Calculated properties

Within r²SCAN, an ErS contact on 4H-SiC(0001) is found to have an areal energy density of the interface of 1.46 J/m².
Within r²SCAN, a Zr6FeAl2 contact on 6H-SiC(0001) is found to have an areal energy density of the interface of 1.71 J/m².